crystal	space group	method	result
NbZrI<sub>4</sub>Br	P-1	r²SCAN+D4	volume of the conventional unit cell 468.2 Å³; number of atoms in the cell 14
cesium silver fluoride CsAgF<sub>3</sub>	Pm-3m	r²SCAN	cell volume V (Z = 1) 86.30 Å³; volume per atom 17.26 Å³
magnesium cadmium copper oxide MgCdCu<sub>2</sub>O<sub>4</sub>	Cmmm	SevenNet-0 (machine-learned potential)	conventional cell volume 169.1 Å³; number of formula units Z 2
gallium aluminum sulfide GaAlS<sub>3</sub>	Cc	r²SCAN+rVV10	conventional cell volume (20 atoms) 428.6 Å³
ordered Hg<sub>0.5</sub>Cd<sub>0.5</sub>S<sub>0.75</sub>Se<sub>0.25</sub>	P3m1	PBEsol	unit cell volume 207.0 Å³; number of atoms in the cell 8
Zn<sub>3</sub>CdSTe<sub>3</sub>	R3m	MS0	volume of the unit cell (hexagonal axes) 661.5 Å³; number of formula units Z 3
davemaoite (calcium metasilicate)	Pm-3m	AFQMC	cell volume V 45.72 Å³; number of formula units Z 1
ordered ZrSi<sub>0.5</sub>Ge<sub>0.5</sub>O<sub>4</sub>	Pmmm	r²SCAN	unit cell volume 130.9 Å³; number of atoms in the cell 12